Computed values

| crystal | space group | method | α_a (300 K) [10⁻⁶/K] | axial thermal expansivity (1/b)(db/dT) at 300 K [10⁻⁶/K] | axial thermal expansivity α_c at 300 K [10⁻⁶/K] |
|---|---|---|---|---|---|
| Li₄(OH)₃Br | P2₁/m | DFT-r2SCAN | 27.0 | 28.0 | 30.0 |
| BaCu₃O₄ | Cmmm | DFT-r2SCAN | 2.4 | 2.4 | 31.0 |
| La₃Ni₂B₂N₃ | I4/mmm | DFT-r2SCAN | 6.3 | 6.3 | 17.9 |
| NbP (niobium monophosphide) | I4₁md | DFT-r2SCAN | 5.2 | 5.2 | 6.1 |
| La₂MoO₆ | I4₁/acd | DFT-r2SCAN | 11.6 | 11.6 | 7.5 |